Simulation summary

tetragonal rubidium protactinium fluoride (Rb2PaF6) (No. 136) | r²SCAN | electron density of states mass: 0.46 m_e | effective density of conduction states at 300 K: 7.8e+18 per cm³ | distance to the next conduction band of its spin: 0.18 eV | distance to the conduction bottom of the other spin: 0.05 eV | hole density of states mass: 23 m_e | effective density of valence states at 300 K: 2.9e+21 per cm³
orthorhombic LuScSe2BrCl (No. 25), in the LuScS2BrCl lattice | HSE06+D3 | lowest optical phonon at the zone centre (negative if imaginary): 43.78 cm⁻¹
F-43m CuCl(110) on I-42d ZnSiAs2(110) | HSE06 (remark: this method missed its lab check) | valence offset (film less substrate): -0.51 eV | conduction offset (film less substrate): 0.15 eV
cubic zirconium zinc oxide (Zr3Zn2O) (No. 213), S_i | r²SCAN | volume that one added S atom takes up: 18.8 Å³ | change of the cell's net moment with one S atom added: -4.66 μB
BaLaPd2Ga2 (P-3m1) | r²SCAN | energy of formation: -0.75 eV per atom
Sr2Ag3AuSb4 (P-4m2) | r²SCAN+rVV10 | interband ε2 (3 eV): 15 | interband ε2 (5 eV): 6.0
orthorhombic tin molybdenum oxide (SnMo2O7) (No. 62) | r²SCAN+rVV10 | theoretical band gap: 0.00 eV
glassy 75Ta2O5·25La2O3 | r²SCAN+rVV10 (remark: a learned potential made the glass) | mean Born charge (La): 4.47 e | mean Born charge (O): -2.49 e | mean Born charge (Ta): 5.97 e